Computed values

Task: estimate the r²SCAN result for the zirconium copper gallium carbide Zr4CuGaC2 [P-6m2].
Answer: conventional cell volume 131.6 Å³, number of formula units Z 1 and volume per atom 16.45 Å³

Task: estimate the HSE result for the V-Ni compound V5Ni [P2/m].
Answer: unit cell volume 75.14 Å³, number of atoms in the cell 6 and volume per atom 12.52 Å³

Task: estimate the r²SCAN+rVV10 result for ordered Mg0.25Zn0.75O [I-42m].
Answer: volume of the unit cell (16 atoms) 187.2 Å³

Task: estimate the PET-OMAD-S (machine-learned potential) result for the Sc-Cu-Zn compound Sc3Cu2Zn [P4/mmm].
Answer: volume of the unit cell (6 atoms) 102.1 Å³ and volume per atom 17.01 Å³

Task: estimate the r²SCAN result for CaFeO3 [Pnma].
Answer: volume of the conventional unit cell 210.8 Å³ and number of atoms in the cell 20

Task: estimate the PET-OMAD-S (machine-learned potential) result for AgAu [P4/mmm].
Answer: unit cell volume (2 atoms) 33.51 Å³

Task: estimate the r²SCAN+rVV10 result for C10H8ClN3O2 [P-1].
Answer: cell volume V 510.2 Å³ and number of formula units Z 2

Task: estimate the r²SCAN result for MnCo2CuInSi [Pmmn].
Answer: unit cell volume (48 atoms) 640.3 Å³

Task: estimate the PET-MAD-S 1.6 (machine-learned potential) result for LaLu3Se4F4 [Imm2].
Answer: cell volume 530.9 Å³ and number of formula units Z 2

Q: What does r²SCAN give for the scandium hafnium carbide Sc6Hf3C8 [P-31m]?
A: The volume of the conventional unit cell (17 atoms) is 231.9 Å³.

Task: estimate the r²SCAN result for FeSb2O4 [P42/mbc].
Answer: volume of the unit cell (28 atoms) 441.0 Å³ and volume per atom 15.75 Å³

Task: estimate the PET-OMat-S (machine-learned potential) result for the thallium sodium iodide TlNaI2 [P4/mmm].
Answer: conventional cell volume (Z = 1) 145.9 Å³

Task: estimate the r²SCAN result for the barium gallium germanide BaGaGe [P63/mmc].
Answer: unit cell volume (12 atoms) 334.4 Å³

Task: estimate the GGA-PBEsol result for ordered Cd0.25Mg0.75O [P-4m2].
Answer: volume of the unit cell (8 atoms) 103.1 Å³

Q: What does r²SCAN0 give for magnesium orthostannate [Cmc21]?
A: The cell volume (Z = 4) is 291.8 Å³ and the volume per atom is 10.42 Å³.

Q: What does SevenNet-0 (machine-learned potential) give for NaNO2 [Imm2]?
A: The unit cell volume (8 atoms) is 110.7 Å³.